- KOTl (C2/m), uniaxial strain ∥ [010]: -3.6%, transverse dimensions constant: WC electron effective mass 0.37 m_e
- CsRbAuI (F-43m): OFR2 electron effective mass 0.41 m_e
- Cd₂Hg₂S₅Sn (Imm2): r2SCAN-L electron effective mass 0.19 m_e
- F₇Sb₂ (P2₁/m): r2SCAN+rVV10 electron effective mass 2.60 m_e
- Ba₂CdF₂Se₂ (P4̄m2): mTASK electron effective mass 0.42 m_e
- C₆H₄Br₂ClN (P2₁/c): r2SCAN+rVV10 electron effective mass 3.00 m_e
- olivine FeMnO₄Si: r2SCAN+U electron effective mass 0.47 m_e
- SbO(SO4)F (P21/c): r2SCAN+rVV10 electron effective mass 0.48 m_e
- tungsten dichloride dioxide (WO₂Cl₂) (Cc), 2D form, 2L: HSE12s electron effective mass 0.48 m_e
- C13H15N3O2 (P-1): r2SCAN+rVV10 electron effective mass 29.00 m_e
- HfSn4S9Se (Cm), sheet, 1 layer: rVV10 electron effective mass 0.86 m_e
- CdHg₂MgTe₄ (I4̄2m): r²SCAN electron effective mass 0.07 m_e
- ORbTl (C2/m): r2SCAN+rVV10 electron effective mass 0.41 m_e
- AgScSnTe₃ (Cmcm): r2SCAN+rVV10 electron effective mass 0.34 m_e
- C₉H₇Cl₂NO (P1̄): r2SCAN+rVV10 electron effective mass 2.90 m_e
- BaGeB2Se6 (P1): r²SCAN electron effective mass 1.70 m_e
- Cd₃Mg₂S₂Se₃ (Cm): GGA-PBEsol electron effective mass 0.14 m_e
- aluminum vanadate (AlVO₄) (Cmcm): r²SCAN electron effective mass 4.90 m_e
- Br₆Cs₄Eu (R3̄c): r2SCAN+rVV10 electron effective mass 0.39 m_e
- CaGeO₈S₂ (R3̄m): r²SCAN (remark: doubtful) electron effective mass 0.96 m_e
- Zn2TiO4 (P4322): r²SCAN electron effective mass 2.00 m_e
- magnesium bromide (MgBr₂) (P4₂/mnm): r2SCAN, without spin-orbit coupling, over all directions electron effective mass 0.31 m_e
- NH₄Fe(HCO₂)Cl₂ (C2/c): r2SCAN+U+rVV10 electron effective mass 10.00 m_e
- C₅H₄ClNO₂ (P2₁/c): r2SCAN+rVV10 electron effective mass 1.70 m_e
- C16H14Br2N2 (P21/c): r2SCAN+rVV10 electron effective mass 14.00 m_e
- BiCa₂Cs₂Sb (P4mm): r2SCAN+rVV10 electron effective mass 0.23 m_e
- CsK3Zn2H8 (P-3m1): r²SCAN electron effective mass 0.87 m_e
- AsBiK₆ (P6̄m2): r²SCAN electron effective mass 0.12 m_e
- Rb3ScV2O8 (P-3m1): r²SCAN electron effective mass 1.60 m_e
- C₂O₆P₂Te₂ (C2/c), under an applied pressure of 6 GPa: HLE17 electron effective mass 2.34 m_e
- Cs₂ScTe₄Y (P3̄m1): DFT-LDA electron effective mass 0.61 m_e
- olivine lithium iron phosphate: r2SCAN+U electron effective mass 5.60 m_e